Calculated properties

[r²SCAN] Mg(HSeO3)2 (P21/c): valence band edge slope dE_v/dT at 300 K with fixed lattice parameters = 0.58 meV/K, VBM ZPR (fixed lattice) = 371 meV, phonon-induced shift of the valence band top at T = 300 K in a fixed cell = 481 meV
[r²SCAN] As1 Fe1 Te1 (P2₁/c, #14): valence band edge slope dE_v/dT at 300 K with fixed lattice parameters = 0.16 meV/K, VBM ZPR (fixed lattice) = 30 meV, phonon-induced shift of the valence band top at T = 300 K in a fixed cell = 59 meV